First-principles data

r2SCAN meta-GGA run on Nd2S3 (Pnma), at 600 K finished: cubic anharmonicity of the forces at classical thermal amplitudes as a percentage of the harmonic term = 22, percentage of the inverse lifetime of heat-carrying phonons due to four-phonon collisions = 8, percentage contribution of tunneling to thermal conductivity = 18
r2SCAN+rVV10 run on triclinic ZnIn2Te2S2 (P1), temp. 600 K finished: cubic anharmonicity of the forces at classical thermal amplitudes as a percentage of the harmonic term = 28, percentage of the inverse lifetime of heat-carrying phonons due to four-phonon collisions = 19, percentage contribution of tunneling to thermal conductivity = 3
r2SCAN meta-GGA run on painite (CaAl9ZrO15(BO3)), temp. 600 K finished: cubic anharmonicity of the forces at classical thermal amplitudes as a percentage of the harmonic term = 16, percentage of the inverse lifetime of heat-carrying phonons due to four-phonon collisions = 8, percentage contribution of tunneling to thermal conductivity = 39
r2SCAN meta-GGA run on triclinic ruthenium tetraphosphide, temp. 300 K finished: cubic anharmonicity of the forces at classical thermal amplitudes as a percentage of the harmonic term = 11, percentage of the inverse lifetime of heat-carrying phonons due to four-phonon collisions = 2, percentage contribution of tunneling to thermal conductivity = 0.00
r2SCAN meta-GGA run on YbAsO4 (I41/amd), at 300 K finished: cubic anharmonicity of the forces at classical thermal amplitudes as a percentage of the harmonic term = 14, percentage of the inverse lifetime of heat-carrying phonons due to four-phonon collisions = 6, percentage contribution of tunneling to thermal conductivity = 4
r2SCAN+rVV10 run on tetragonal Ba3MnS5 (I4/mcm), temp. 300 K finished: cubic anharmonicity of the forces at classical thermal amplitudes as a percentage of the harmonic term = 21, percentage of the inverse lifetime of heat-carrying phonons due to four-phonon collisions = 15, percentage contribution of tunneling to thermal conductivity = 24
r2SCAN meta-GGA run on orthorhombic Ca2ZnAs2 (Cmc2_1), temp. 600 K finished: cubic anharmonicity of the forces at classical thermal amplitudes as a percentage of the harmonic term = 26, percentage of the inverse lifetime of heat-carrying phonons due to four-phonon collisions = 11, percentage contribution of tunneling to thermal conductivity = 20
r2SCAN meta-GGA run on rhombohedral Y6SeO12 (R-3), temp. 300 K finished: cubic anharmonicity of the forces at classical thermal amplitudes as a percentage of the harmonic term = 13, percentage of the inverse lifetime of heat-carrying phonons due to four-phonon collisions = 4, percentage contribution of tunneling to thermal conductivity = 7
r2SCAN+U run on CaNi2O4 (P2/c), at 300 K finished: cubic anharmonicity of the forces at classical thermal amplitudes as a percentage of the harmonic term = 15, percentage of the inverse lifetime of heat-carrying phonons due to four-phonon collisions = 4, percentage contribution of tunneling to thermal conductivity = 9
r2SCAN meta-GGA run on orthorhombic YbF3 (ytterbium trifluoride) (Pnma), temp. 300 K finished: cubic anharmonicity of the forces at classical thermal amplitudes as a percentage of the harmonic term = 16, percentage of the inverse lifetime of heat-carrying phonons due to four-phonon collisions = 5, percentage contribution of tunneling to thermal conductivity = 10
r2SCAN+U run on cubic ZnCoCr4O8 (F-43m), temp. 600 K finished: cubic anharmonicity of the forces at classical thermal amplitudes as a percentage of the harmonic term = 21, percentage of the inverse lifetime of heat-carrying phonons due to four-phonon collisions = 9, percentage contribution of tunneling to thermal conductivity = 3
r2SCAN+U run on LuTiO3 (Pnma), at 600 K finished: cubic anharmonicity of the forces at classical thermal amplitudes as a percentage of the harmonic term = 20, percentage of the inverse lifetime of heat-carrying phonons due to four-phonon collisions = 16, percentage contribution of tunneling to thermal conductivity = 29